Calculated properties

Within r2SCAN+U, a neutral O monovacancy in Sr8Fe7WO24 [Pm-3m] (O-rich) is found to have an E_f of 1.4 eV. Within r²SCAN, a neutral H vacancy (site 1 of 2) in HfSeH2 [R3m] (32-atom cell, from the pure elements) is found to have an E_f of 0.7 eV. Within PET-OMAD-S (machine-learned potential), a neutral Mo monovacancy (next to 8 Mo) in V3Mo5 [Im-3m] (32-atom cell, Mo-rich) (remark: doubtful: the cell, or its vacuum, may be too small for this result) is found to have an E_f of 3.6 eV. Neutral antisite Ge on the P sublattice in BeGePAs [I212121] (64-atom cell, from the pure elements) was studied in r2SCAN+D3(BJ)-ATM (remark: doubtful: it includes the strain energy of another functional's geometry), where its E_f equals 1.6 eV. A neutral Ti-on-Nb antisite in TiNbMo6 [Amm2] (32-atom cell, from the pure elements) was studied in PET-OMat-S (machine-learned potential), where its E_f equals -0.1 eV. A neutral Al-on-Ta antisite in Ta2Zn3Al3 [Pmmm] (32-atom cell, from the pure elements) was studied in PET-OMat-S (machine-learned potential), where its E_f equals 1.1 eV. A neutral Hf monovacancy in HfAsSe [Immm] (Hf-rich) was studied in r2SCAN+rVV10, where its E_f equals 6.1 eV. A neutral Cu-on-Mg antisite in Mg3Y3AgCuZn [P-6] (27-atom cell, from the pure elements) was studied in HSE06 (remark: doubtful: it includes the strain energy of another functional's geometry), where its E_f equals 0.4 eV. Within r²SCAN, a neutral Se monovacancy in Nb5Se4 [I4/m] (Se-rich) is found to have an E_f of 3.4 eV. Within LAK, a neutral O monovacancy (3-fold site) in KH3O2 [P21/c] (24-atom cell, from the pure elements) (remark: doubtful: it includes the strain energy of another functional's geometry) is found to have an E_f of 4.0 eV. A neutral interstitial N atom in Ba4In2O [P21/m] (28-atom cell, from the pure elements) was studied in MACE-MPA-0 (machine-learned potential), where its E_f equals -0.3 eV. Neutral antisite P on the N sublattice (site 5 of 5) in Ga5AlN5P [Cm] (36-atom cell, from the pure elements) was studied in TM (remark: doubtful: it includes the strain energy of another functional's geometry), where its E_f equals 2.2 eV. Within r²SCAN, a neutral Ga monovacancy in GaAl3P4 [P-43m] (Ga-rich) is found to have an E_f of 5.0 eV. A neutral Ca vacancy in Ca2Pd6Sb [R-3m] (Ca-rich) was studied in r²SCAN, where its E_f equals 3.7 eV. Within rVV10, neutral antisite Se on the S sublattice (site 7 of 7) in TaSn3S7Se [P3m1] (36-atom cell, from the pure elements) is found to have an E_f of 0.4 eV. A neutral O monovacancy in NiV3O6 [R3] (O-rich) was studied in r²SCAN, where its E_f equals 4.9 eV. Within GGA-PBEsol, a neutral Hf monovacancy in Hf4GeSi [I422] (24-atom cell, from the pure elements) is found to have an E_f of 4.4 eV. Within optB88-vdW, a neutral Pt monovacancy (site 5 of 5) in Pt5SSe8Te [P3m1] (45-atom cell, from the pure elements) (remark: doubtful: it includes the strain energy of another functional's geometry) is found to have an E_f of 1.8 eV. Within HSE06, a neutral O monovacancy (3-fold site) in lutetium orthoaluminate [Imma] (40-atom cell, from the pure elements) (remark: doubtful: it includes the strain energy of another functional's geometry) is found to have an E_f of 6.8 eV. A neutral Al monovacancy (site 3 of 4) in Ga4Al4AsSb7 [P1] (32-atom cell, from the pure elements) was studied in LDA (remark: doubtful: it includes the strain energy of another functional's geometry), where its E_f equals 2.5 eV. A neutral native O interstitial in Zr6Pb2O [P4/mnc] (36-atom cell, from the pure elements) was studied in r²SCAN, where its E_f equals -3.0 eV. A neutral Ni monovacancy (next to 2 Ir, 2 Ni and 6 Si) in Ir3Ni5Si8 [Cm] (32-atom cell, from the pure elements) was studied in GGA-PBEsol, where its E_f equals 2.3 eV. Within r2SCAN+rVV10, a neutral O vacancy in C6O10N10F2 [P21/c] (site 4e at 0.34 0.54 0.27, O-rich) is found to have an E_f of 1.5 eV. A neutral Cd monovacancy (site 2 of 2) in MgCd2Zn3O6 [Pm] (24-atom cell, from the pure elements) was studied in r2SCAN+D3(BJ), where its E_f equals 5.2 eV. A neutral Te-on-Ga antisite in In2GaAlTe4 [I-42m] (32-atom cell, from the pure elements) was studied in HSE06 (remark: doubtful: it includes the strain energy of another functional's geometry), where its E_f equals 3.0 eV. A neutral N vacancy in BaGaN [Cmcm] (N-rich) was studied in r²SCAN, where its E_f equals 0.8 eV. Within SevenNet-0 (machine-learned potential), a neutral interstitial Li atom in CdZn7S6Te2 [Cm] (32-atom cell, from the pure elements) is found to have an E_f of -0.7 eV. Within r²SCAN, a neutral Sc monovacancy in cubic Laves phase ScNi2 (Sc-rich) is found to have an E_f of 1.6 eV. Within r²SCAN, a neutral O vacancy in Ti5Nb2O14 [P42/mnm] (O-rich) is found to have an E_f of 5.6 eV. Neutral antisite Ag on the Au sublattice (next to 1 Ag, 1 Pd and 6 Sn) in Pd3Au4AgSn8 [P-3m1] (48-atom cell, from the pure elements) was studied in SevenNet-0 (machine-learned potential), where its E_f equals 0.4 eV. A neutral interstitial H atom in Ca3Cu2Zn2P4 [P-3m1] (44-atom cell, from the pure elements) was studied in r²SCAN (remark: doubtful), where its E_f equals 0.6 eV. Within rev-vdW-DF2, a neutral Rb monovacancy (8-fold site) in Rb2AgAsS4 [P-1] (32-atom cell, from the pure elements) (remark: doubtful: it includes the strain energy of another functional's geometry) is found to have an E_f of 3.5 eV.